C on Si's site next to a vacancy of Si in α-quartz SiO2 in P3221 was studied in DFT (r2SCAN) (remark: C_Si–v_Si(0) may not be converged; the host may rearrange around C_Si–v_Si(-1); C_Si–v_Si can rearrange into a lower defect), where its acceptor level (-/0) above Ev equals 2.94 eV. Within DFT (r2SCAN), Sc4Cu3Zn in Pmmm is found to have a stiffness matrix element C44 of 31.6 GPa, a stiffness matrix element C55 of 57.3 GPa and a stiffness matrix element C66 of 59.5 GPa. Within DFT (r2SCAN), RbInZrF6 in P-31c is found to have an average QTAIM charge of Rb of 0.92 e, an average QTAIM charge of In of 0.96 e, an average QTAIM charge of Zr of 2.86 e and an average QTAIM charge of F of -0.79 e. Within r2SCAN+rVV10, amorphous Sn0.54In0.46Ox (remark: a learned potential made the glass) is found to have a vibrational specific heat (harmonic, T = 500 K) of 0.428 kJ/(kg K) and a vibrational specific heat (harmonic, T = 600 K) of 0.441 kJ/(kg K). Hf5Co4Pt in P4/mmm was studied in DFT (r2SCAN), where its unscreened plasma frequency equals 3.56 eV, its r.m.s. Fermi speed equals 3.69 ×10⁵ m/s, its product of resistivity and mean free path equals 16.4 ×10⁻¹⁶ Ω m², its minimum plasma frequency equals 1.18 eV, its maximum plasma frequency equals 4.28 eV and its ρλ along the most favorable axis equals 11.5 ×10⁻¹⁶ Ω m². Within r2SCAN+D3(BJ), In2B3N4As in Imm2 is found to have a N(E) within ~0.2 eV of EF of 0.200 states/eV per atom. Al0.5625Ga0.4375As0.0625Sb0.9375/Al0.3125Ga0.6875Sb on AlAs0.0625Sb0.9375(001) was studied in HSE06 + SOC, where its CBO (second layer − the first layer) equals -0.163 eV, its VBO (first layer − the second layer) equals -0.131 eV, its calculated Eg(first layer) equals 1.243 eV and its calculated Eg(second layer) equals 0.949 eV. NbTeI3 in P2/c was studied in r2SCAN+rVV10, where its electron effective mass m* equals 1.60 m0.